Calculated properties

Ta3 Ti2 in R-3m | DFT-r2SCAN | cell volume V (hexagonal axes) 264.4 Å³ | number of atoms in the cell 15
Cs2CaCdCl6 in Fm-3m | r2SCAN+rVV10 | cell volume V 1185 Å³ | number of atoms in the cell 40
Ge1 Hf4 O16 Si1 Sn2 in P-4m2 | DFT-r2SCAN | cell volume V 289.0 Å³ | number of atoms in the cell 24 | volume per atom 12.04 Å³
Eu1 F4 I1 Y1 in P4/nmm | DFT-r2SCAN | cell volume V 283.2 Å³ | number of formula units Z 2 | volume per atom 20.23 Å³